Simulation summary

We ran r²SCAN on Sc3S (Cmcm, No. 63) and found that its compressive thermal stress along a per unit temperature rise in a fixed cell at room temperature is 2.8 MPa/K, its thermal pressure slope ∂Pth/∂T along b at room temperature is 2.1 MPa/K and its c-axis thermal pressure coefficient at room temperature is 3.2 MPa/K.

We ran r²SCAN on Zr3Al4C6 (R-3m, No. 166) and found that its compressive thermal stress along a per unit temperature rise in a fixed cell at room temperature is 3.2 MPa/K, its thermal pressure slope ∂Pth/∂T along b at room temperature is 3.2 MPa/K and its c-axis thermal pressure coefficient at room temperature is 3.9 MPa/K.

We ran r²SCAN on Ag2HgGeS4 (I-42m, No. 121) and found that its compressive thermal stress along a per unit temperature rise in a fixed cell at room temperature is 0.84 MPa/K, its thermal pressure slope ∂Pth/∂T along b at room temperature is 0.84 MPa/K and its c-axis thermal pressure coefficient at room temperature is 0.94 MPa/K.

When Co3V2O8 (cobalt orthovanadate) (Cmc2_1, No. 36) is calculated with r2SCAN+U, the compressive thermal stress along a per unit temperature rise in a fixed cell at room temperature is 3.3 MPa/K, the thermal pressure slope ∂Pth/∂T along b at room temperature is 2.8 MPa/K and the c-axis thermal pressure coefficient at room temperature is 2.6 MPa/K.

When YAu2Si2 (I4/mmm, No. 139) is calculated with r²SCAN, the compressive thermal stress along a per unit temperature rise in a fixed cell at room temperature is 5.4 MPa/K, the thermal pressure slope ∂Pth/∂T along b at room temperature is 5.4 MPa/K and the c-axis thermal pressure coefficient at room temperature is 5.2 MPa/K.

We ran r2SCAN+U on BaNiO2 (Cmcm, No. 63) and found that its compressive thermal stress along a per unit temperature rise in a fixed cell at room temperature is 3.5 MPa/K, its thermal pressure slope ∂Pth/∂T along b at room temperature is 3.1 MPa/K and its c-axis thermal pressure coefficient at room temperature is 4.2 MPa/K.

We ran r²SCAN on hcp zirconium and found that its compressive thermal stress along a per unit temperature rise in a fixed cell at room temperature is 1.6 MPa/K, its thermal pressure slope ∂Pth/∂T along b at room temperature is 1.6 MPa/K and its c-axis thermal pressure coefficient at room temperature is 1.9 MPa/K.

When hcp Ag (P63/mmc) is calculated with r²SCAN, the compressive thermal stress along a per unit temperature rise in a fixed cell at room temperature is 6.1 MPa/K, the thermal pressure slope ∂Pth/∂T along b at room temperature is 6.1 MPa/K and the c-axis thermal pressure coefficient at room temperature is 6.0 MPa/K.

When Ba4Ta2O9 (P6_3/m, No. 176) is calculated with r²SCAN, the compressive thermal stress along a per unit temperature rise in a fixed cell at room temperature is 2.1 MPa/K, the thermal pressure slope ∂Pth/∂T along b at room temperature is 2.1 MPa/K and the c-axis thermal pressure coefficient at room temperature is 0.64 MPa/K.

We ran r2SCAN+rVV10 on CdSe (cadmium selenide) (R3m, No. 160) and found that its compressive thermal stress along a per unit temperature rise in a fixed cell at room temperature is 0.44 MPa/K, its thermal pressure slope ∂Pth/∂T along b at room temperature is 0.44 MPa/K and its c-axis thermal pressure coefficient at room temperature is 0.41 MPa/K.